At the r²SCAN+rVV10 level, Lu2O2(SeO3) (Cc) shows a unit-cell volume of 405.1 Å³ and a number of formula units Z of 4.

At the r2SCAN meta-GGA level, TcPt3 (I4/mmm) shows a unit cell volume of 119.9 Å³, a number of formula units Z of 2 and a volume per atom of 14.99 Å³.

According to DFT (PBEsol), Mo2Sn3Te10 (C2/m) has a volume of the conventional unit cell (30 atoms) of 847.2 Å³.

According to GFN1-xTB (tight binding), InGa4As2P3 (R3m) has a cell volume V (hexagonal axes) of 700.6 Å³ and a number of atoms in the cell of 30.